Crystal	Space group	Theory	Volume of the unit cell (hexagonal axes) [Å³]	Number of atoms in the cell
rhombohedral trinickel diselenide	R32, no. 155	PBEsol	217.4	15